First-principles data

Within DFT (r2SCAN), AgPtF₆ (space group P1̄) is found to have a total magnetization per formula unit of 1.00 μ_B. Within DFT (r2SCAN), SrMg₂Ag₂ (space group I4/mmm) is found to have a net magnetic moment of 0.00 μB per formula unit. Zr₃Te₃SeS (space group R3̄m) was studied in DFT (r2SCAN), where its net magnetic moment equals 0.00 μB/formula unit. LuFeC₂ (space group P4/nmm) was studied in DFT (PBEsol) (remark: another spin order may be lower), where its total spin moment per formula unit equals 0.74 μB. Pu₂OCl₃ (space group C2/m) was studied in r2SCAN+U, where its total spin moment equals 0.00 μB per formula unit. Within DFT (r2SCAN), CaC₆ (space group Cmmm) is found to have a total spin moment of 0.00 μB/formula unit. Within DFT (r2SCAN), USb₂ (space group Pnma) (remark: another spin order may be lower) is found to have a total spin moment of 2.27 μB/formula unit. Within DFT (r2SCAN), double perovskite Ba₂MgTeO₆ is found to have a total magnetization per formula unit of 0.00 μ_B.